compound & space group & theory & result \\
\hline
La2MgIr4P3 & P-4m2 & r2SCAN & unit cell volume 175.0 Å³; number of formula units Z 1 \\
NaBeP & P$\bar{6}$m2, No. 187 & LDA & unit cell volume (3 atoms) 49.43 Å³; volume per atom 16.48 Å³ \\
BaMg5P4 & P-3m1 & r2SCAN & unit cell volume 221.9 Å³; number of formula units Z 1 \\
Sn6PbSi3 & Cm & SevenNet-0 (machine-learned potential) & unit cell volume 636.2 Å³; number of atoms in the cell 20 \\
K2TlCrI6 & R-3 & r2SCAN+U+rVV10 & unit cell volume (hexagonal axes, Z = 3) 1218 Å³ \\
Ag$_4$O$_3$ & I4$_1$/amd, No. 141 & N12 & unit cell volume 451.1 Å³; number of atoms in the cell 28 \\
USAs & P4/nmm, No. 129 & mBEEF & unit cell volume (Z = 2) 124.1 Å³ \\
ordered Cs$_{0.6}$Li$_{0.4}$I & Imm2, No. 44 & r2SCAN+rVV10 & unit cell volume 816.0 Å³; number of atoms in the cell 20 \\